Simulation summary

- IrAl₄ (space group R3̄m): HISS volume of the unit cell (hexagonal axes, Z = 3) 227.1 Å³
- Rb3NiCrO4 (space group Cmcm): PBE+U conventional cell volume (Z = 4) 712.1 Å³
- PdSe2 (space group P21/c): rVV10 volume of the unit cell 136.4 Å³, number of atoms in the cell 6
- NbWAl₁₀ (space group P312): DFT-PBE unit cell volume 190.1 Å³, number of atoms in the cell 12
- W₄VC₅ (space group P6̄m2): DFT (r2SCAN) unit cell volume (10 atoms) 102.0 Å³
- ZrSHCl (space group R3m): HSE06+D3(BJ) unit cell volume (hexagonal axes, Z = 3) 192.7 Å³, volume per atom 16.06 Å³
- zircon DyVO₄: optB86b-vdW unit cell volume (Z = 4) 319.9 Å³
- NbPb₈Se (space group P3̄m1): DFT (r2SCAN) unit cell volume 583.4 Å³, number of atoms in the cell 20, volume per atom 29.17 Å³
- FeCuSb2Te2 (space group Pmc21): HISS (remark: not the ground state) cell volume (12 atoms) 350.6 Å³
- La₃Ti₂Ge₄N₁₁ (space group P4bm): hybrid DFT (HSE06) unit cell volume (40 atoms) 590.4 Å³
- FeRuP (space group P4/nmm): DFT (r2SCAN) volume of the unit cell (Z = 2) 73.56 Å³, volume per atom 12.26 Å³
- LaScO₃ (space group P3m1): DFT-PBE cell volume 70.89 Å³, number of atoms in the cell 5, volume per atom 14.18 Å³
- BaCd₂PtSi (space group I4mm): DFT-PBEsol volume of the conventional unit cell (10 atoms) 229.1 Å³
- TiNiCuIn (space group F4̄3m): hybrid DFT (HSE06) conventional cell volume 230.8 Å³, number of atoms in the cell 16
- CoPt₈ (space group I4/mmm): DFT-PBEsol cell volume 263.3 Å³, number of atoms in the cell 18
- Cd3Pb2STe4 (space group R3m): r²SCANh+SOC unit cell volume (hexagonal axes) 1107 Å³, number of formula units Z 3
- Li3PSe3S (space group Cm): DFT (r2SCAN) conventional cell volume 353.7 Å³, number of atoms in the cell 16, volume per atom 22.11 Å³
- Fe2CrO5 (space group C2/c): r²SCAN+U unit-cell volume (Z = 4) 324.5 Å³, volume per atom 10.14 Å³
- BaZnSe2 (space group Cmc21): DFT (r2SCAN) volume of the conventional unit cell 451.2 Å³, number of atoms in the cell 16
- SnSTe (space group P3m1): SCAN+rVV10 unit cell volume (3 atoms) 82.91 Å³, volume per atom 27.64 Å³
- K₂BiNbO₆ (space group Fm3̄m): MACE-MPA-0 (machine-learned potential) volume of the unit cell 576.0 Å³, number of formula units Z 4
- KCaCo4As4 (space group P4/mmm): DFT (r2SCAN) unit-cell volume (Z = 1) 182.3 Å³, volume per atom 18.23 Å³
- Fe₂PtPd (space group P4/mmm): EAM (force field) conventional cell volume (Z = 1) 51.94 Å³
- Zr₂TaNb₆Pb (space group P4/mmm): DFT (r2SCAN) volume of the unit cell 195.4 Å³, number of atoms in the cell 10